Simulation summary

We ran r2SCAN on Zn2BeO3 (No. 44) (at 600 K) and found that its lattice thermal conductivity (κl) along [100] is 11 W/m·K, its κ_lat (b axis) is 9.5 W/m·K and its κL,c is 8.8 W/m·K.

When CePdP (No. 194) is calculated with PBEsol, the total magnetic moment per atom is 0.31 μB/atom.

When OsGe (No. 198) is calculated with r2SCAN, the modulus of rigidity is 72 GPa and the Young's modulus E is 193 GPa.

When ScMgPt2 (No. 225) is calculated with r2SCAN, the mean atoms-in-molecules (AIM) charge on Sc is 1.70 e, the mean atoms-in-molecules (AIM) charge on Mg is 1.62 e and the mean atoms-in-molecules (AIM) charge on Pt is -1.66 e.

We ran r2SCAN on Sc3Rh3Ge2Si (No. 189) and found that its real relative permittivity (n² − k²) at 633 nm is 4.3 and its ε2 at 633 nm is 12.

We ran r2SCAN on EuBe3O4 (No. 190) and found that its total magnetic moment per atom is 0.88 μB/atom.

When CaFe2O4-type SrIn2O4 (001)/cubic GaP (110) is calculated with r2SCAN+rVV10 with HSE06 band edges, the ΔEv (SrIn2O4 relative to GaP) is -2.01 eV and the ΔEc (SrIn2O4 relative to GaP) is -0.730 eV.

We ran LDA on a beryllium atom occupying a magnesium lattice site in MgCdZn2Se4 (No. 25) (1 in 4) (remark: doubtful: it includes the strain energy of another functional's geometry) and found that its substitution energy E_sub is 1.03 eV.